{"compound": "Pd2Cd3", "space_group": "#213", "method": "r2SCAN+rVV10", "unit cell volume (20 atoms) [Å³]": 354.6}
{"compound": "Ti4LiCu", "space_group": "#65", "method": "DFT (r2SCAN)", "unit cell volume [Å³]": 188.4, "number of formula units Z": 2}
{"compound": "NaScO2", "space_group": "#194", "method": "DFT-PBEsol", "cell volume (8 atoms) [Å³]": 93.72}
{"compound": "AlInGaAs3", "space_group": "#9", "method": "DFT-PBEsol", "unit cell volume [Å³]": 588.7, "number of formula units Z": 4}